DFT results

Lu(CH3ON)2(HCO2)3 in C2 by DFT (r2SCAN) (remark: signs depend on the cell's orientation) => piezoelectric strain constant d34 1.8 pC/N, piezoelectric strain constant d36 4.6 pC/N
ZnMo2O7 in P21 by DFT (r2SCAN) (remark: signs depend on the cell's orientation) => piezoelectric strain constant d14 10.1 pC/N, piezoelectric strain constant d16 -0.4 pC/N, piezoelectric strain constant d21 -10.8 pC/N, piezoelectric strain constant d22 -3.4 pC/N, piezoelectric strain constant d23 -6.6 pC/N, piezoelectric strain constant d25 12.8 pC/N
MgNb3O8 in Cm by PBEsol+U (remark: signs depend on the cell's orientation) => piezoelectric strain constant d11 3.0 pC/N, piezoelectric strain constant d12 -0.2 pC/N, piezoelectric strain constant d13 -1.5 pC/N, piezoelectric strain constant d15 -0.7 pC/N, piezoelectric strain constant d24 -19.4 pC/N, piezoelectric strain constant d26 -1.9 pC/N
beta-C2H2CaO4 by r2SCAN+rVV10 and r2SCAN (remark: signs depend on the cell's orientation) => piezoelectric strain constant d14 -4.4 pC/N
Sc2WO6 in P321 by DFT (r2SCAN) (remark: signs depend on the cell's orientation) => piezoelectric strain constant d11 1.7 pC/N, piezoelectric strain constant d14 -11.1 pC/N
10H-SiC in P3m1 by DFT (r2SCAN) (remark: signs depend on the cell's orientation) => piezoelectric strain constant d15 0.1 pC/N, piezoelectric strain constant d22 0.0 pC/N, piezoelectric strain constant d31 0.0 pC/N, piezoelectric strain constant d33 0.1 pC/N
Mg2ZnSe2S in Cmc21 by DFT (r2SCAN) (remark: signs depend on the cell's orientation) => piezoelectric strain constant d15 6.5 pC/N, piezoelectric strain constant d24 6.2 pC/N, piezoelectric strain constant d31 3.8 pC/N, piezoelectric strain constant d32 4.0 pC/N, piezoelectric strain constant d33 -8.3 pC/N
P2Te2O9 in Cc by DFT (r2SCAN) (remark: signs depend on the cell's orientation) => piezoelectric strain constant d31 -1.1 pC/N, piezoelectric strain constant d32 -4.3 pC/N, piezoelectric strain constant d33 6.2 pC/N, piezoelectric strain constant d35 -3.9 pC/N
NaDyNiWO6 in P21 by r2SCAN+U and HSE06 (remark: signs depend on the cell's orientation) => piezoelectric strain constant d34 6.8 pC/N, piezoelectric strain constant d36 0.1 pC/N
MnHfTiO6 in P42nm by r2SCAN+U and HSE06 (remark: signs depend on the cell's orientation) => piezoelectric strain constant d15 -0.8 pC/N, piezoelectric strain constant d31 0.0 pC/N, piezoelectric strain constant d33 -0.5 pC/N
SrCu2SiS4 in I-42m by DFT (r2SCAN) (remark: signs depend on the cell's orientation) => piezoelectric strain constant d14 -8.8 pC/N, piezoelectric strain constant d36 -8.9 pC/N
LiFeSe4O10 in Pnc2 by r2SCAN+U and HSE06 (remark: signs depend on the cell's orientation) => piezoelectric strain constant d15 0.5 pC/N, piezoelectric strain constant d24 -0.3 pC/N, piezoelectric strain constant d31 2.3 pC/N, piezoelectric strain constant d32 0.4 pC/N, piezoelectric strain constant d33 -0.1 pC/N
Ba2MgBiAs in Cmc21 by r2SCAN+rVV10 and r2SCAN (remark: signs depend on the cell's orientation) => piezoelectric strain constant d15 0.4 pC/N, piezoelectric strain constant d24 -30.7 pC/N, piezoelectric strain constant d31 4.4 pC/N, piezoelectric strain constant d32 -11.5 pC/N, piezoelectric strain constant d33 4.7 pC/N
La3BeInS7 in P63 by DFT (r2SCAN) (remark: signs depend on the cell's orientation) => piezoelectric strain constant d14 -2.5 pC/N, piezoelectric strain constant d15 5.5 pC/N, piezoelectric strain constant d31 6.5 pC/N, piezoelectric strain constant d33 -23.5 pC/N